{"compound": "AlIn2ScN4", "space_group": "#82", "method": "PET-OMAD-S (machine-learned potential)", "conventional cell volume [Å³]": 220.3, "number of formula units Z": 2, "volume per atom [Å³]": 13.77}
{"compound": "CuMoVTi", "space_group": "#216", "method": "DFT-LDA", "conventional cell volume [Å³]": 215.8, "number of atoms in the cell": 16}
{"compound": "MgSiO3", "space_group": "#161", "method": "rigid-ion Morse (force field)", "conventional cell volume (hexagonal axes) [Å³]": 266.9, "number of formula units Z": 6, "volume per atom [Å³]": 8.896}
{"compound": "Ni2GdP2", "space_group": "#139", "method": "r2SCAN meta-GGA", "conventional cell volume (Z = 2) [Å³]": 141.2}
{"compound": "BiKS2", "space_group": "#166", "method": "SevenNet-l3i5 (machine-learned potential)", "conventional cell volume (hexagonal axes) [Å³]": 334.7, "number of formula units Z": 3}
{"compound": "MoPb2O5", "space_group": "#107", "method": "DFT (PBEsol)", "conventional cell volume [Å³]": 293.2, "number of formula units Z": 2}
{"compound": "AlGaIn3P5", "space_group": "#44", "method": "r2SCAN meta-GGA", "conventional cell volume [Å³]": 468.8, "number of formula units Z": 2}
{"compound": "SnGd4Se3", "space_group": "#166", "method": "HSE06 hybrid DFT", "conventional cell volume (hexagonal axes) [Å³]": 635.5, "number of formula units Z": 3}
{"compound": "BiAg3K3P", "space_group": "#160", "method": "vdW-DF3-opt2", "conventional cell volume (hexagonal axes) [Å³]": 687.3, "number of atoms in the cell": 24}
{"compound": "RhTa3", "space_group": "#63", "method": "PET-OMat-S (machine-learned potential)", "conventional cell volume (Z = 4) [Å³]": 273.8}
{"compound": "CoFe4Zr5", "space_group": "#123", "method": "r2SCAN meta-GGA", "conventional cell volume (Z = 1) [Å³]": 164.9}
{"compound": "NbNaO3", "space_group": "#38", "method": "r2SCAN meta-GGA", "conventional cell volume (10 atoms) [Å³]": 124.4}
{"compound": "CoMoTaTi", "space_group": "#216", "method": "r2SCAN meta-GGA", "conventional cell volume (16 atoms) [Å³]": 238.6}
{"compound": "Cd2Ba2O2SeTe", "space_group": "#156", "method": "r2SCAN meta-GGA", "conventional cell volume [Å³]": 215.2, "number of formula units Z": 1, "volume per atom [Å³]": 26.91}
{"compound": "B1 CsH", "method": "r2SCAN meta-GGA", "conventional cell volume [Å³]": 260.8, "number of formula units Z": 4}
{"compound": "Co2TiB4", "space_group": "#71", "method": "r2SCAN meta-GGA", "conventional cell volume (Z = 2) [Å³]": 112.3, "volume per atom [Å³]": 8.020}
{"compound": "Pb2SnLa", "space_group": "#123", "method": "PET-MAD-S 1.6 (machine-learned potential)", "conventional cell volume (4 atoms) [Å³]": 117.0}
{"compound": "2H-NiBaO3", "method": "r²SCAN+U+rVV10", "conventional cell volume (10 atoms) [Å³]": 130.0}
{"compound": "GeSi3", "space_group": "#156", "method": "DFT-LDA", "conventional cell volume [Å³]": 81.20, "number of formula units Z": 1}
{"compound": "NaLi2BrI2", "space_group": "I4/mmm", "method": "DFT (PBEsol)", "conventional cell volume [Å³]": 311.3, "number of atoms in the cell": 12, "volume per atom [Å³]": 25.94}
{"compound": "Cu2Be3B", "space_group": "R-3m", "method": "DFT (PBEsol)", "conventional cell volume (hexagonal axes, 18 atoms) [Å³]": 148.5}
{"compound": "Ti3O5(SeO3)", "space_group": "P1", "method": "r2SCAN meta-GGA", "conventional cell volume [Å³]": 155.9, "number of formula units Z": 1, "volume per atom [Å³]": 12.99}
{"compound": "RbCdCO3F", "space_group": "#188", "method": "r2SCAN meta-GGA", "conventional cell volume (14 atoms) [Å³]": 213.9}
{"compound": "CrBa4O5", "space_group": "#129", "method": "r²SCAN+U", "conventional cell volume [Å³]": 382.8, "number of atoms in the cell": 20, "volume per atom [Å³]": 19.14}
{"compound": "cubic TiPbO3", "method": "PBE+U", "conventional cell volume [Å³]": 63.25, "number of atoms in the cell": 5}
{"compound": "ZnHg5Se5Te", "space_group": "#25", "method": "Stillinger-Weber (force field)", "conventional cell volume (Z = 1) [Å³]": 337.4}
{"compound": "AlHf4C2Te", "space_group": "#187", "method": "LAK", "conventional cell volume [Å³]": 138.6, "number of formula units Z": 1, "volume per atom [Å³]": 17.33}
{"compound": "CaSiO3", "space_group": "#62", "method": "MACE-MPA-0 (machine-learned potential)", "conventional cell volume [Å³]": 187.5, "number of atoms in the cell": 20}
{"compound": "Sr2BaS3", "space_group": "#164", "method": "DFT (PBEsol)", "conventional cell volume (Z = 1) [Å³]": 169.5}
{"compound": "AuAgK4As2", "space_group": "#12", "method": "revPBE", "conventional cell volume [Å³]": 511.2, "number of atoms in the cell": 16, "volume per atom [Å³]": 31.95}
{"compound": "Pd4S", "space_group": "#114", "method": "r²SCAN+SOC", "conventional cell volume (Z = 2) [Å³]": 149.0}
{"compound": "Ca", "space_group": "#229", "method": "PBE+D3(BJ)", "conventional cell volume [Å³]": 83.50, "number of atoms in the cell": 2}